Calculated properties

r2SCAN+U gives K2UBrCl6 in P1 a formation energy per atom of -1.9 eV/atom. r2SCAN+rVV10 gives hexagonal C3H3InO6 (indium(III) formate) in P6_3 a distance between the nearest hydrogen and carbon atoms of 1.09 Å, a distance between the nearest carbon and oxygen atoms of 1.26 Å and a distance between the nearest indium and oxygen atoms of 2.15 Å. r2SCAN+rVV10 predicts that monoclinic ZrTiTe4 in P2/m has a bulk modulus B of 29 GPa. r²SCAN gives tetragonal YZrIn2 in P4/mmm a 11 component of the elastic stiffness tensor in Voigt notation of 107 GPa, a 12 component of the elastic stiffness tensor in Voigt notation of 63.6 GPa, a 13 component of the elastic stiffness tensor in Voigt notation of 62.0 GPa, a 33 component of the elastic stiffness tensor in Voigt notation of 117 GPa, a 44 component of the elastic stiffness tensor in Voigt notation of 66.9 GPa and a 66 component of the elastic stiffness tensor in Voigt notation of 37.3 GPa. r2SCAN+rVV10 gives triclinic C18H20Ag2N4O6S2 in P-1 a distance between the nearest silver and nitrogen atoms of 2.17 Å. r2SCAN+rVV10 gives NaCuTe2Se4 in I-42m a density of states at the Fermi energy including spin-orbit interaction of 0.32 per eV per atom. DFT-LDA gives monoclinic Nd4Mg3Co2 in P2/m a modulus of rigidity of 23 GPa and a Young's modulus E of 59 GPa. r2SCAN+U+rVV10 gives NiAl2Br8 in C2/c an electron effective mass of 30.00 m0. r2SCAN+rVV10 with HSE06 band edges predicts that a Te vacancy (VTe) in orthorhombic BaP4Te2 in Pnma (4c (0.44, 0.25, 0.44)) has a no-phonon line energy for hole trapping by the defect in charge state -2 of 1.24 eV, a reorganisation energy λ for hole capture by a centre of charge -2 of 0.49 eV, a mean energy of the phonons coupled to hole capture by a centre of charge -2 of 17 meV, a HR factor S, lower limit (h⁺ capture, charge state -2) of 29.1, a classical barrier for nonradiative hole capture in charge state -2 of 0.29 eV and a vertical emission energy for radiative hole capture by the -2 state of 0.75 eV. r²SCAN gives the Si–O complex (Si(Hf)–O(i)) in m-hafnium dioxide (remark: some electrons of Si_Hf–O_i(-4) may be the host's own; Si_Hf–O_i(-4) may not be converged) a metastable charge-state transition level (4−/3−) referenced to the VBM of 4.57 eV. r2SCAN+rVV10 with HSE06 band edges gives SrSn(010)/GaAs(110) (remark: this method failed a lab check: a barrier's change between two metals on one substrate) an electron barrier height of 0.40 eV and a hole barrier height of 0.91 eV. r²SCAN gives NiIr4CuGa2 in P4/mmm an absorption cross section per unit volume of a small sphere in water from 400 to 700 nm of 14 μm²/μm³ and an absorption cross section per unit volume of a small sphere in water from 700 to 1350 nm of 5.5 μm²/μm³.